{"formula": "Ta₃Cr₃N", "sg": "Fd3̄m", "xc": "r2SCAN meta-GGA", "distance to the convex hull [meV/atom]": 40, "cohesive energy E_c [eV/atom]": 5.99, "DOS(E_F) [per eV per atom]": 0.60, "bare electronic specific heat coefficient γ [mJ/(mol K²)]": 9.94, "mass per unit volume [g/cm³]": 12.76, "spin-orbit-corrected formation energy per atom [eV/atom]": -0.408}
{"formula": "CaLa₂AlO", "sg": "P4/mmm", "xc": "r2SCAN meta-GGA", "distance to the convex hull [meV/atom]": 46, "cohesive energy E_c [eV/atom]": 4.71, "DOS(E_F) [per eV per atom]": 0.46, "bare electronic specific heat coefficient γ [mJ/(mol K²)]": 5.45, "mass per unit volume [g/cm³]": 4.88}